DFT results

## In5P2As2Sb in No. 5
PBEsol results
lowest Γ-point phonon frequency excluding acoustic modes (imaginary reported as negative): 54.86 cm-1

## Mg2Zn3SeS4 in I-4m2, Li on Mg's site
DD-RSH-CAM results
remark: further charges may be stable
donor level (+1/0) above Ev: 0.30 eV
donor level (+1/0) below Ec: 3.95 eV
acceptor level (0/-1) above Ev: 1.06 eV
acceptor level (0/-1) below Ec: 3.19 eV

## chalcopyrite silver gallium ditelluride, lutetium-on-silver substitution, 1 in 8
BLYP results
remark: doubtful
ΔE_sub: -1.23 eV

## V4Cu3YO12 in No. 12
r2SCAN+U results
1D u_rms(Y) at 298 K: 0.081 Å
1D u_rms(Cu) at 298 K: 0.069 Å
1D u_rms(V) at 298 K: 0.059 Å
1D u_rms(O) at 298 K: 0.073 Å

## ZrCaLi2F8 in No. 82
r2SCAN results
unsigned quadrupole coupling constant (QCC) of Zr: 9.87 MHz
Zr NQR frequency ν_NQR (highest line): 2.96 MHz

## Ca2AuGe3 in Fmmm
r2SCAN results
average interband ε₂ between 800 and 2500 nm: 21

## CuGaS2 in Pmn21
r2SCAN with spin–orbit coupling results
remark: The undoped crystal's own electrons and holes change the coefficient by 10 μV/K or more up to 10¹⁹ per cm³ at 300 K, up to 10²⁰ at 600 K and up to 10²⁰ at 900 K, and the second set's often at heavier doping and lower temperature too. Those values, of which some even have their sign reversed, hang on the gap, and on giving electrons and holes the same relaxation time. r2SCAN can close a real gap. HSE06 gives these bands a gap of 0.73 eV
undoped thermopower at room temperature with ∇T along c: -76 uV/K
undoped thermopower at 600 K with ∇T along c: -71 uV/K
undoped thermopower at 900 K with ∇T along c: -66 uV/K

## GdCu4Al8 in I4/mmm
r2SCAN results
minimum Cu–Al interatomic distance: 2.55 Å
minimum Al–Al interatomic distance: 2.66 Å
minimum Gd–Al interatomic distance: 3.05 Å

## PaCuFrS3 in No. 63
r2SCAN+rVV10 results
3d-projected electron count per Cu site in the occupied bands: 9.7
VBM-referenced center of mass of the occupied Cu 3d partial DOS: -3.04 eV
6d-projected electron count per Pa site in the occupied bands: 2.5
5f-projected electron count per Pa site in the occupied bands: 1.9
VBM-referenced center of mass of the occupied Pa 5f partial DOS: -1.28 eV
3p-projected electron count per S site in the occupied bands: 4.7

## Pd8MoV in No. 83
SevenNet-0 (machine-learned potential) results
G_Hill: 30.21 GPa
Hill Young's modulus EH: 85.76 GPa
elastic stiffness constant C11: 209.0 GPa
elastic stiffness constant C12: 145.0 GPa
elastic stiffness constant C13: 175.9 GPa
elastic stiffness constant C33: 183.4 GPa

## Nb3Sc11O24 in No. 1, nitrogen-on-oxygen substitution, site 1a at 0.44 0.84 0.76, in the growth that favours it most
r2SCAN with HSE06 band edges results
formation energy at the VBM for charge state 0: 2.97 eV
formation energy at the VBM for charge state -1: 4.26 eV

## Zn4TeSe2S in I-42m
r2SCAN results
shear elastic modulus: 30.0 GPa
elastic modulus (E): 77.8 GPa
Poisson's ratio: 0.30
theoretical density: 5.17 g/cc
bulk modulus B: 63.4 GPa
universal anisotropy factor AU: 0.80

## CoY2RaO5 in No. 71
r2SCAN+U results
Co-site μ_spin magnitude (incl. SOC): 2.45 μB

## ordered Zr0.75Ti0.25Ru in No. 47
r2SCAN results
optical absorption per unit volume of a small spherical particle in water between 400 and 700 nm: 9.2 μm²/μm³
optical absorption per unit volume of a small spherical particle in water between 700 and 1350 nm: 4.2 μm²/μm³

## NaSiBO4 in No. 173
r2SCAN results
electron effective mass: 0.53 m_0

## CaLiSi2 in No. 62
r2SCAN results
3p-projected electron count per Si site in the occupied bands: 3.4
occupied Si 3p band center relative to the Fermi level: -2.69 eV